DFT results

HSE06 predicts that Tl2CuNiCl6 (space group I4/mmm) has a maximum magnitude of the atomic-sphere moment μ(Ni) of 1.65 Bohr magnetons and a maximum magnitude of the atomic-sphere moment μ(Cu) of 0.61 Bohr magnetons. PBEsol predicts that O$_4$S$_3$Y$_4$ (space group Amm2) (at 3 GPa) has a volume per atom of 16 Å³ per atom.